DFT results

orthorhombic BeZnO$_{2}$ in Pna2$_{1}$, orthorhombic by DFT-PBE => magnetic moment 0.00 μB/formula unit
orthorhombic SnBeAsP in I2$_{1}$2$_{1}$2$_{1}$, orthorhombic by r2SCAN+rVV10 => magnetic moment 0.00 μB/formula unit
tetragonal VErS$_{4}$ in I4$_{1}$/amd, tetragonal by r2SCAN0 (remark: another spin order may be lower) => magnetic moment 3.0 μB/formula unit
monoclinic MoBe$_{15}$O$_{16}$ in Cm, monoclinic by DFT-r2SCAN => magnetic moment 4.00 μB/formula unit